First-principles data

TaNbCo6Al4 (space group No. 139), -0.75% isotropic strain within the (001) plane / LDA / theoretical band gap: 0.0 eV
Ba2YS3 (space group C2/m) / r2SCAN+rVV10 / reflectance (450 nm): 11 % / reflectance (550 nm): 6 % / reflectance (633 nm): 2 % / reflectance (650 nm): 1 %
LaIrI (space group No. 164) / r2SCAN+rVV10 / electrons per atom (filled shells, La 5d): 1.9 / band centre from the Fermi level (filled shells, La 5d): -3.14 eV / electrons per atom (filled shells, La 4f): 0.2 / band centre from the Fermi level (filled shells, La 4f): -2.13 eV / electrons per atom (filled shells, Ir 5d): 8.0 / band centre from the Fermi level (filled shells, Ir 5d): -2.80 eV
Ba3Sn3N4 (space group No. 107) / r²SCAN / formation energy: -0.4 eV/atom
BaZr4(AsO4)6 (space group R-3) / r²SCAN / elastic constant (C15): -2.5 GPa
Fm-3m Au(111)/P63/mmc MgMoN2(0001) stack / r2SCAN+rVV10 (remark: this method failed a lab check: work of separation) / work of separation: 2.16 J/m²
La2Ni4AuSn3 (space group No. 115) / r²SCAN / states at the Fermi level per eV per atom of its element (La 5d): 0.79 / states at the Fermi level per eV per atom of its element (La 4f): 0.090 / states at the Fermi level per eV per atom of its element (Ni 3d): 0.73 / states at the Fermi level per eV per atom of its element (Au 5d): 0.16 / states at the Fermi level per eV per atom of its element (Sn 5s): 0.044 / states at the Fermi level per eV per atom of its element (Sn 5p): 0.55
KCeCu2P2 (space group P-3m1) / r²SCAN / permittivity at 633 nm (ε1): 9.3 / permittivity at 633 nm (ε2): 12
LaAl3Ge3 (space group No. 148) / r²SCAN / wavelength (dip in reflectance): 630 nm / reflectance (dip in reflectance): 45 %
Rh3SiB (space group No. 11) / r²SCAN / interband ε2 (3 eV): 14 / interband ε2 (5 eV): 9.4
Zr2ON2 (space group No. 1) / r²SCAN / energy above hull: 0.0 meV/atom / cohesive energy: 7.16 eV/atom / density: 5.76 g/cm³
Ba6BiB3S12 (space group P21/c), on the r2SCAN+rVV10 structure / HISS / theoretical least direct gap: 3.83 eV
In5N3As2 (space group No. 5) / PBEsol / formation energy: 0.0 eV/atom
Li6MnSe4 (space group No. 186) / r²SCAN / net magnetic moment: 0.0 μB/atom
Immm V3B4(001)/P-4m2 Si3Ge(112) [diamond structure (110)] stack / r2SCAN+rVV10 / shortest distance across: 2.14 Å / interface dipole: -1.19 eV
K3Sm3HfS8 (space group No. 166) / HSE06 (remark: 4f levels left out) / theoretical least direct gap: 2.79 eV / theoretical band gap with spin-orbit coupling: 2.73 eV / theoretical least direct gap with spin-orbit coupling: 2.73 eV